Crystal	Symmetry	Case	Theory	Remark	Result
amorphous Ge15S70Te15	-	-	r²SCAN+rVV10	a learned potential made the glass; this method failed its lab check; its conductivities tend to be low	k_AF (T = 300 K) 0.154 W/mK; thermal diffusivity at 300 K 0.117 mm²/s
cubic Ir3Ge	Pm-3m, cubic	-	r²SCAN+SOC	-	calculated bandgap energy 0.00 eV
2H-TaNaS2	-	-	r²SCAN	-	calculated smallest direct band-gap energy E_g,dir 1.59 eV; calculated band gap with SOC 0.76 eV
AlGaSb2(001) with a Ta overlayer	-	-	r²SCAN with HSE06 band edges	this method failed a lab check: a barrier's change between two contacts on one III–V crystal; this method failed a lab check: a barrier's change between two nitrides or other such compounds on Si or Ge	electron barrier height 0.533 eV; hole barrier height 0.315 eV
h-BN	P63/mmc	B on N's site next to B on N's site	PBE0	-	(0/+1) CTL above the VBM 1.16 eV; acceptor ionization energy (−1/0) 4.26 eV; (−2/−1) CTL above the VBM 5.34 eV
BaCaCoF7	P2/c	-	r²SCAN+U	-	avg. Bader vol. (Ba) 23.5 Å3; avg. Bader vol. (Ca) 11.3 Å3; avg. Bader vol. (Co) 7.1 Å3; avg. Bader vol. (F) 13.9 Å3
monoclinic U2PaCs3Te6	C2/m, monoclinic	-	r²SCAN+rVV10	-	Pa–Te nearest-neighbor distance 3.15 Å; U–Te nearest-neighbor distance 3.17 Å; Cs–Te nearest-neighbor distance 3.77 Å
orthorhombic GaInLa2Te5	Cmc21, orthorhombic	-	r²SCAN+rVV10	-	Ga–Te nearest-neighbor distance 2.65 Å; In–Te nearest-neighbor distance 3.10 Å; La–Te nearest-neighbor distance 3.23 Å